DFT results

| crystal | symmetry | theory | result |
|---|---|---|---|
| Co3FeS4 | P-43m, no. 215 | r²SCAN | S-site field-gradient asymmetry parameter 0.00; abs(CQ) for S 0.141 MHz; highest zero-field quadrupole resonance frequency of the S nuclei 0.071 MHz |
| Sc2Pd4InSn | R-3m | r²SCAN | Sn-site field-gradient asymmetry parameter 0.00 |